Ta-Mo-Pd compound TaMoPd₄ (#47) by r2SCAN meta-GGA → shear modulus 95.2 GPa, Young's modulus 251 GPa, Poisson ratio 0.32, density 12.8 g/cm³, hydrostatic bulk modulus 233 GPa, universal anisotropy index 0.89
La₂RuAgN (lanthanum ruthenium silver nitride) (#123) by r2SCAN meta-GGA → shear modulus 41.8 GPa, Young's modulus 110 GPa, Poisson ratio 0.32, density 7.72 g/cm³, hydrostatic bulk modulus 96.8 GPa, universal anisotropy index 1.7
BaTe₃O₇ (#14) by r2SCAN meta-GGA → shear modulus 20 GPa, Young's modulus 50 GPa
Fe-Ni-Ga compound Fe₂NiGa (#216) by r2SCAN meta-GGA → shear modulus 84 GPa, Young's modulus 217 GPa
Er10Mn13C18 (I-43m) by r2SCAN meta-GGA → shear modulus 103 GPa, Young's modulus 251 GPa, Poisson ratio 0.22, density 8.46 g/cm³, hydrostatic bulk modulus 151 GPa, universal anisotropy index 0.12
Ca-Zn compound Ca₅Zn₂ (#15) by r2SCAN meta-GGA → shear modulus 9.8 GPa, Young's modulus 26.0 GPa, Poisson ratio 0.32, density 2.36 g/cm³, hydrostatic bulk modulus 24.4 GPa, universal anisotropy index 0.56
ordered PdSn₀.₅Ge₀.₅ (#31) by r2SCAN meta-GGA → shear modulus 41.9 GPa, Young's modulus 113 GPa, Poisson ratio 0.35, density 9.45 g/cm³, hydrostatic bulk modulus 122 GPa, universal anisotropy index 3.0
Ag₃TaS₄ (silver tantalum sulfide) (#215) by r2SCAN meta-GGA → shear modulus 11 GPa, Young's modulus 28 GPa